Task: estimate the DFT-r2SCAN result for LiZrPd [P4/nmm].
Answer: σ$_{abs}$/V for a small spherical nanoparticle in water at λ = 400–700 nm 16 μm²/μm³ and σ$_{abs}$/V for a small spherical nanoparticle in water at λ = 700–1350 nm 5.5 μm²/μm³

Task: estimate the DFT-r2SCAN result for HfRh$_{2}$IrB [P4/mmm].
Answer: σ$_{abs}$/V for a small spherical nanoparticle in water at λ = 400–700 nm 7.0 μm²/μm³ and σ$_{abs}$/V for a small spherical nanoparticle in water at λ = 700–1350 nm 4.2 μm²/μm³

Task: estimate the DFT-r2SCAN result for ZrRuB$_{4}$ [Pbam].
Answer: σ$_{abs}$/V for a small spherical nanoparticle in water at λ = 400–700 nm 14 μm²/μm³ and σ$_{abs}$/V for a small spherical nanoparticle in water at λ = 700–1350 nm 5.3 μm²/μm³

Q: What does DFT-r2SCAN give for Sc2Pd5Pt [Pbam]?
A: The σ$_{abs}$/V for a small spherical nanoparticle in water at λ = 400–700 nm is 8.0 μm²/μm³ and the σ$_{abs}$/V for a small spherical nanoparticle in water at λ = 700–1350 nm is 5.6 μm²/μm³.